Computed values

- AgInSn2 (P4/mmm): r²SCAN+rVV10+SOC density of states within about 0.2 eV of the Fermi energy 0.394 states/eV per atom, average Fermi velocity 9.644 10⁵ m/s
- ZrNiSi2 (P4/nmm), on the lattice of TiNiSi2: LDA density of states within about 0.2 eV of the Fermi energy 0.549 states/eV per atom
- SrPt2SiGe (I4mm): LDA density of states within about 0.2 eV of the Fermi energy 0.527 states/eV per atom
- Zr4Mo3 (I4/mmm): GGA-PBEsol density of states within about 0.2 eV of the Fermi energy 1.294 states/eV per atom